Computed values

Q: What does an optimally tuned hybrid with spin-orbit coupling give for Ba5H8Cl2 [R3m, no. 160]?
A: The calculated band-gap energy is 2.44 eV.

Q: What does DFT (r2SCAN) give for NbPtGe [Pnma, no. 62]?
A: The magnetic moment is 0.00 μ_B/atom.

Task: estimate the r²SCAN result for CuAlO2 grown at 1080 °C (anion share 1, Cu share 0) with Mg at a doping level of 10^19.85 cm⁻³.
Answer: log10 of the hole concentration in cm⁻³ 19.36, thermal ionisation energy of the acceptor 0.541 eV, log₁₀ of the charge carried by compensating defects in e per cm³ 14.48 and supersaturation Δμ -0.683 eV

Task: estimate the hybrid DFT (HSE06) result for Tl2PtBr4 [I4/mmm, no. 139].
Answer: calculated Eg (direct) 2.67 eV

Q: What does a sum over the Fermi surface (r²SCAN on LDA's structure, without spin-orbit coupling) give for Ta4NiC [P4/mcc, no. 124]?
A: The mean plasma frequency is 3.39 eV, the lowest intraband plasma frequency over all polarization directions is 2.91 eV, the maximum plasma frequency over all directions is 4.20 eV, the r.m.s. velocity on the Fermi surface is 3.25 10⁵ m/s, the resistivity × mean free path (ρλ) is 15.2 10⁻¹⁶ Ω m² and the resistivity × electron MFP, best axis is 10.8 10⁻¹⁶ Ω m².

Q: What does DFT (r2SCAN) give for Ni2AlSi [P63/mmc, no. 194]?
A: The intraband plasma energy at the r2SCAN level is 5.86 eV, the r2SCAN resistivity of a square wire of width 8 nm at 300 K is 15.5 uOhm cm, the electrical resistivity due to phonon scattering at 77 K, calculated with Ziman's formula and the r2SCAN functional is 0.55 uOhm cm, the phonon-limited temperature coefficient of resistivity α (r2SCAN, 300 K) is 0.40 % per K, the Drude relaxation time at 300 K (r2SCAN) is 24.6 fs and the ρ_max/ρ_min over crystal directions in r2SCAN is 1.87.

Q: What does r²SCAN+rVV10 give for K2Sn(OH)6 [R-3]?
A: The stabilisation energy of the polar phase relative to the non-polar reference is 0.0 meV atom⁻¹ and the polarisation reversal barrier is 0.0 meV atom⁻¹.

Q: What does DFT (r2SCAN) give for TlPaO4 [R-3m, no. 166]?
A: The optical permittivity ε_opt is 6.43, the frequency of the lowest-lying optical mode is 77 cm^-1 and the highest optical phonon frequency for q → 0 including the nonanalytic term is 570 cm^-1.

Task: estimate the rev-vdW-DF2 result for PbGeO3 [R-3].
Answer: magnetic moment 0.00 μ_B/atom

Q: What does DFT (r2SCAN) give for RuAt2 [Fd-3m, no. 227]?
A: The density ρ is 8.83 g/cm3 and the formation energy with respect to competing phases is 144 meV atom⁻¹.

Task: estimate the r²SCAN+rVV10 result for Ge4HBr3·2H2O [P1].
Answer: volume per atom 18.6 A^3/atom

Task: estimate the DFT (r2SCAN) result for face-centered cubic Ti.
Answer: electron-phonon interaction constant lambda 1.124 and electronic MFP λe (T = 300 K) 1.702 nm
In experiments on Ti (P63/mmc), the electron–phonon coupling constant is 0.38 (empirical, from tunnelling, Tc and specific heat).

Q: What does r²SCAN+D4 give for Li2Ti3(N3)N4 [R-3m, no. 166]?
A: The formation energy per atom is -1.22 eV atom⁻¹.

Q: What does HSE (25% exact exchange, 33% in cubic BN) defect energies in mass action give for BP:Be (N_Be = 10^19.7 cm⁻³, T_growth = 1100 °C, anion share = 0.29) (remark: in holes, at the solubility limit)?
A: The log₁₀ of the upper limit on doping in cm⁻³ is 18.83.

Q: What does rVV10 give for a nanosheet of Ti2PbBiO6 [R3, no. 146] (1 layer)?
A: The cleaving energy is 0.64 J m-2.

Q: What does DFT (PBE) give for L21 YAg2In?
A: The G is 23.7 GPa and the tensile modulus is 64 GPa.

Task: estimate the DFT (r2SCAN) result for LuCoGa4Al [P4/mmm, no. 123].
Answer: volume per atom 16.4 A^3/atom

Task: estimate the DFT (r2SCAN) result for LaNi3Cu2Ge3 [Cmcm, no. 63].
Answer: formation energy with respect to competing phases 39 meV atom⁻¹, E_coh per atom 4.56 eV atom⁻¹ and DOS at EF 0.59 per eV per atom

Q: What does DFT (PBE) give for Ba2ZnO2Se [P4/mmm, no. 123]?
A: The formation energy per atom is -1.97 eV atom⁻¹.

Task: estimate the DFT (r2SCAN) result for Rb2Hg3Te4 [Ibam, no. 72].
Answer: formation energy per atom -0.61 eV atom⁻¹

Task: estimate the r²SCAN+rVV10 result for YMoIBr5 [F222, no. 22].
Answer: volume per atom 42.7 A^3/atom

Task: estimate the DFT (r2SCAN) result for RbHSe [P63mc].
Answer: formation energy per atom -0.80 eV atom⁻¹

Task: estimate the PET-OMAD-S (machine-learned potential) result for CdHgS2 [P3m1, no. 156].
Answer: frequency of the lowest Γ-point optical mode (negative values denote imaginary frequencies) 28.81 cm^-1

Q: What does DFT (PBEsol) give for PtCaO2 [R-3m]?
A: The ρλ along the c-axis is 6.947 10⁻¹⁶ Ω m².